r2SCAN gives Ta₂HfYb₂C₅ (P2/m) a net magnetic moment of 0.00 μB per formula unit.

r2SCAN predicts that FePtSi (Pnma) has a net moment m per formula unit of 0.00 Bohr magnetons.

r2SCAN gives NiNa₃K₃O₄ (P6₃mc) (remark: another spin order may be lower) a net moment m per formula unit of 2.00 Bohr magnetons.

r2SCAN gives TlCuZn2As2S6 (I-42m) a net moment of 0.00 μB/formula unit.